formula, space group, method, remark, result
Pt3TeO6, R3, GGA-PBEsol, -, unit cell volume (hexagonal axes) 389.8 Å³; number of atoms in the cell 30
Mn2Pt3Ni3, P1, PET-OMat-S (machine-learned potential), doubtful, cell volume 107.7 Å³; number of atoms in the cell 8